Calculated properties

1. wurtzite beryllium sulfide: r²SCAN unit cell volume 57.98 Å³, number of formula units Z 2, volume per atom 14.50 Å³
2. B4PAsSb2 (Pmm2): r²SCAN+D4 unit cell volume (Z = 1) 121.0 Å³, volume per atom 15.13 Å³
3. Ni3TeO6 (Pc): r²SCAN cell volume V (Z = 2) 200.4 Å³
4. rhombohedral Ca2Li4RbSb3 (R-3m): r²SCAN conventional cell volume (hexagonal axes, 30 atoms) 795.3 Å³
5. tetragonal W3Nb2Ta (P4/mmm): PBEsol volume of the conventional unit cell (6 atoms) 98.89 Å³
6. tetragonal SnIrSr2O6 (P4/mmm): SevenNet-0 (machine-learned potential) cell volume 133.5 Å³, number of atoms in the cell 10, volume per atom 13.35 Å³
7. cubic TaAu3Se4 (P-43m): SCAN unit cell volume (8 atoms) 213.5 Å³, volume per atom 26.68 Å³
8. LaScNi2Ga2 (C2/m): HSE06 unit cell volume (Z = 2) 221.2 Å³, volume per atom 18.43 Å³
9. orthorhombic Ag2NaBr2Cl (Cmc2_1): r²SCAN+rVV10 volume of the unit cell (24 atoms) 708.5 Å³
10. tetragonal Zn2PBr (I-42d): r²SCAN+D3(BJ)-ATM unit cell volume 369.3 Å³, number of atoms in the cell 16
11. delafossite copper indium oxide: r²SCAN unit cell volume (hexagonal axes) 164.0 Å³, number of formula units Z 3
12. ZnGaSbTe (P1): r²SCAN+rVV10 unit cell volume 340.7 Å³, number of formula units Z 3
13. monoclinic HfB2O5 (P2_1/c): revPBE+D3 volume of the unit cell (32 atoms) 274.9 Å³
14. triclinic FeCu2Ba2F12 (P-1): r²SCAN+U volume of the unit cell (17 atoms) 225.9 Å³
15. BiFeO3 (R3m): PBE unit cell volume (hexagonal axes) 199.5 Å³, number of atoms in the cell 15
16. tetragonal ordered Mg0.25Zn0.75O (I-42m): PBEsol volume of the conventional unit cell (16 atoms) 189.5 Å³